1. TiRu5Al4 [No. 123]: r²SCAN volume of the conventional unit cell (Z = 1) 135.1 Å³
2. C5H6IN3O2 [No. 19]: r²SCAN+D3(BJ) volume of the conventional unit cell 820.1 Å³, number of formula units Z 4, volume per atom 12.06 Å³
3. Zr4Ta2C5 [No. 12]: PBEsol volume of the conventional unit cell 289.1 Å³, number of formula units Z 2, volume per atom 13.14 Å³
4. SrMgPd2Hg [F222]: PBEsol volume of the conventional unit cell 435.0 Å³, number of atoms in the cell 20, volume per atom 21.75 Å³
5. Ag9Cu [No. 12]: PET-OMat-S (machine-learned potential) volume of the conventional unit cell (20 atoms) 345.4 Å³, volume per atom 17.27 Å³
6. Sr2RhZn [No. 160]: PBEsol volume of the conventional unit cell (hexagonal axes, Z = 3) 375.7 Å³, volume per atom 31.31 Å³
7. LiSc2Cu [No. 216]: r²SCAN volume of the conventional unit cell (16 atoms) 278.4 Å³
8. Cu3CaYS4 [No. 215]: PET-OMAD-S (machine-learned potential) volume of the conventional unit cell (9 atoms) 193.8 Å³
9. Hf8InGaC4Te2 [No. 44]: PBEsol volume of the conventional unit cell (32 atoms) 538.1 Å³
10. TmNiGe2 [No. 71]: PBE volume of the conventional unit cell (32 atoms) 556.8 Å³
11. TaW3N4 [No. 35]: SevenNet-l3i5 (machine-learned potential) volume of the conventional unit cell 167.3 Å³, number of formula units Z 2
12. B2 cobalt aluminide: LDA volume of the conventional unit cell (Z = 1) 21.97 Å³, volume per atom 10.99 Å³
13. Cs4ZrTiAs4 [No. 23]: r²SCAN volume of the conventional unit cell 784.2 Å³, number of formula units Z 2
14. Ni7OsO8 [No. 42]: r²SCAN+U volume of the conventional unit cell 1208 Å³, number of formula units Z 8
15. Cd4As2Br3 [No. 205]: PBEsol volume of the conventional unit cell 2010 Å³, number of atoms in the cell 72
16. BaAuP [No. 187]: PBEsol volume of the conventional unit cell 222.8 Å³, number of atoms in the cell 9, volume per atom 24.76 Å³